DFT results

NiNb₂O₆ (space group P1, No. 1) by r²SCAN+U => effective density of valence states at 300 K 1.9e+20 per cm³, distance to the next valence band of its spin 0.39 eV, distance to the valence top of the other spin 0.23 eV
PaS₂I (space group Pmmn, No. 59) by r²SCAN+rVV10 => volume 29.8 Å³ per atom
monoclinic Ga₂O₃, titanium-beryllium pair (Ti_Ga–Be_Ga) by HSE06 (remark: shallow levels aren't counted) => lowest stable charge -1 e
Hg₃S₂F₂ (space group I2₁3, No. 199), conduction-band electrons by HSE06+SOC => Seebeck coefficient at 300 K (doping 1e+18 per cm³) -357 μV/K, Seebeck coefficient at 300 K (doping 1e+19 per cm³) -171 μV/K, Seebeck coefficient at 300 K (doping 1e+20 per cm³) -49 μV/K